Q: What does r²SCAN + spin-orbit coupling give for conduction electrons in gurimite (Ba3V2O8)?
A: The maximum power factor divided by relaxation time at 300 K is 15 ×10¹⁰ W/(m K² s), the maximum power factor divided by relaxation time at 600 K is 19 ×10¹⁰ W/(m K² s) and the maximum power factor divided by relaxation time at 900 K is 18 ×10¹⁰ W/(m K² s).

Q: What does PBEsol+D3(BJ) give for normal spinel Mg2SnO4?
A: The cell volume per atom is 11.1 Å3/atom.

Task: estimate the r²SCAN result for orthorhombic intermetallic Ru2TiAl (Pmma).
Answer: B0 225 GPa

Q: What does r²SCAN give for orthorhombic Ca6Si2Bi (Immm)?
A: The reflectivity for light of wavelength 450 nm is 51 %, the reflectivity for light of wavelength 550 nm is 40 %, the reflectivity for light of wavelength 633 nm is 39 % and the reflectivity for light of wavelength 650 nm is 40 %.

Q: What does HSE06 give for tetragonal RbLiHgTe2 (rubidium lithium mercury telluride) (I-4m2)?
A: The theoretical VBM–CBM gap is 1.39 eV.

Q: What does r²SCAN + spin-orbit coupling give for monoclinic CaTiGe2O7 (C2)?
A: The Eg (r2SCAN+SOC) is 3.60 eV.

Q: What does r²SCAN give for CaSn(SO4)3 (R3c)?
A: The m*_DOS (electrons) is 0.46 m0, the effective conduction band density of states (300 K) is 7.9e+18 per cm³, the spacing of the two lowest CBs is 2.56 eV, the hole effective mass is 12 m0, the valence-band density-of-states effective mass is 13 m0 and the VB effective density of states at 300 K is 1.2e+21 per cm³.

Task: estimate the r²SCAN result for rhombohedral Na4BiNp3S8 (sodium bismuth neptunium sulfide) (R-3m).
Answer: electron eff. mass (ab plane) 0.77 m0 and c-axis electron effective mass 1.0 m0